Computed values

Compound  Symmetry  Method  Result
La₃Cu₂Ga₄  #12  r2SCAN  cell volume V 407.3 Å³; number of atoms in the cell 18
SrZn₂Sb₂  #164  MACE-MPA-0 (machine-learned potential)  cell volume V (Z = 1) 139.7 Å³; volume per atom 27.93 Å³
HfPd  #123  r2SCAN  cell volume V 182.5 Å³; number of atoms in the cell 10
Sn₁₃C  #119  vdW-DF2  cell volume V (28 atoms) 1033 Å³
MnPd4Al3  R-3m  r2SCAN  cell volume V (hexagonal axes, 24 atoms) 345.4 Å³; volume per atom 14.39 Å³
Hf₂NbSb  #123  r2SCAN  cell volume V (4 atoms) 82.52 Å³; volume per atom 20.63 Å³
BaAg2MnS4  I222  r2SCAN  cell volume V 365.8 Å³; number of atoms in the cell 16
CdGePAs  #9  r2SCAN  cell volume V (Z = 4) 380.8 Å³; volume per atom 23.80 Å³
CdSiN₂  #122  LDA  cell volume V 184.2 Å³; number of atoms in the cell 16
B1 ZrN  -  r2SCAN  cell volume V (Z = 4) 96.59 Å³; volume per atom 12.07 Å³
NaGeNO  #59  r2SCAN  cell volume V 81.53 Å³; number of atoms in the cell 8
In₂BPAs₂  #119  SevenNet-0 (machine-learned potential)  cell volume V (Z = 2) 264.9 Å³